Formula; Symmetry; Theory; Remark; Result
SrCo2F6; P-31m; r2SCAN+U; -; total magnetic moment per atom 0.67 μB/atom
silicon-nitrogen glass (58 at.% Si and 42 at.% N, ρ = 2.717 g/cm³); -; r2SCAN+rVV10; "a learned potential made the glass; this method failed its lab check; its conductivities tend to be low"; "vibrational thermal conductivity at 100 K in the Allen–Feldman model 0.459 W m-1 K-1; vibrational thermal conductivity at 150 K in the Allen–Feldman model 0.693 W m-1 K-1; vibrational thermal conductivity at 200 K in the Allen–Feldman model 0.853 W m-1 K-1; vibrational thermal conductivity at 250 K in the Allen–Feldman model 0.962 W m-1 K-1; vibrational thermal conductivity at 400 K in the Allen–Feldman model 1.13 W m-1 K-1; vibrational thermal conductivity at 500 K in the Allen–Feldman model 1.18 W m-1 K-1"
Cu3Te2Se; Imm2, #44; r2SCAN meta-GGA; -; "dNN(Cu–Se) 2.35 Å; dNN(Cu–Te) 2.53 Å"
NaTl2CaCl5; Cmc21; r2SCAN+rVV10; -; "dNN(Na–Cl) 2.60 Å; dNN(Ca–Cl) 2.72 Å; dNN(Tl–Cl) 3.07 Å"
HoOsB2; Pnma; r2SCAN meta-GGA; -; "interband imaginary permittivity ε″ at 0.5 eV 60; interband imaginary permittivity ε″ at 0.75 eV 26; interband imaginary permittivity ε″ at 1 eV 17; interband imaginary permittivity ε″ at 1.25 eV 16; interband imaginary permittivity ε″ at 1.5 eV 21; interband imaginary permittivity ε″ at 2 eV 19"
TaNbV2O10; Amm2, #38; WC; -; volume per atom 15.3 Å^3/atom
C2H12Cl4N4O2OsS2; P-4, #81; r2SCAN+rVV10; -; "principal EFG component Vzz at the S site 18.4 ×10²¹ V/m²; S-site field-gradient asymmetry parameter 0.39; magnitude of the S quadrupole coupling constant 30.8 MHz; highest nuclear quadrupole resonance frequency of sulfur 15.8 MHz"
amorphous In0.6Si0.4O1.7 on 4H-SiC; -; r2SCAN meta-GGA; a learned potential made the glass; "insulator density 4.843 g cm⁻³; ε∞ of the gate dielectric 3.234"
Cd2SnO4; Pbam, #55; r2SCAN + SOC; The undoped crystal's own electrons and holes change the coefficient by 10 μV/K or more up to 10¹⁸ per cm³ at 900 K, and the second set's often at heavier doping and lower temperature too. Those values hang on the gap, and on giving electrons and holes the same relaxation time. r2SCAN usually makes a gap too narrow. HSE06 gives these bands a gap of 2.05 eV; intrinsic carrier concentration at 900 K 1.2e+17 cm⁻³
Ir2SnPb; P-6m2, #187; HSE06 hybrid DFT; doubtful: it includes the strain energy of another functional's geometry; ΔEf -0.11 eV/atom
SrHfPd2Al; I-4m2, #119; rVV10; -; calculated bandgap energy 0.00 eV
Ba2V3HP6O22; P-1; r2SCAN+U; -; electron effective mass along [100] 28 m_e
BaNiRuAs2; I-4m2, #119; r2SCAN meta-GGA; -; "interband imaginary permittivity ε″ at 0.5 eV 33; interband imaginary permittivity ε″ at 0.75 eV 20; interband imaginary permittivity ε″ at 1 eV 18; interband imaginary permittivity ε″ at 1.25 eV 14; interband imaginary permittivity ε″ at 1.5 eV 16; interband imaginary permittivity ε″ at 2 eV 11"
Fe4NiPt5; P4/mmm, #123; r2SCAN + SOC; -; "MAE/V 7.66 MJ/m³; magnetocrystalline anisotropy (MCA) 1.3 meV per magnetic atom; anisotropy field 15 T; magnetic hardness parameter κ 2.39; theoretical (BH)_max 336 kJ/m³; spin magnetization 1.30 T"
Ba7Sn(BO3)6; R-3; r2SCAN shifted to the HSE06 gap; -; "RI (long-wavelength limit) 1.74; high-frequency relative permittivity 3.02; refractive index n (λ = 589 nm) 1.76; optical birefringence (λ → ∞) 0.003; optical anisotropy Δn (589 nm) 0.003; Abbe number Vd 56"
Hf-Al-O-N glass (cation ratio Hf:Al = 89:11, N/(N+O) = 0.05); -; r2SCAN+rVV10; "a learned potential made the glass; this method failed its lab check; its conductivities tend to be low"; "vibrational thermal conductivity at 100 K in the Allen–Feldman model 0.403 W m-1 K-1; vibrational thermal conductivity at 150 K in the Allen–Feldman model 0.561 W m-1 K-1; vibrational thermal conductivity at 200 K in the Allen–Feldman model 0.684 W m-1 K-1; vibrational thermal conductivity at 250 K in the Allen–Feldman model 0.776 W m-1 K-1; vibrational thermal conductivity at 400 K in the Allen–Feldman model 0.926 W m-1 K-1; vibrational thermal conductivity at 500 K in the Allen–Feldman model 0.974 W m-1 K-1"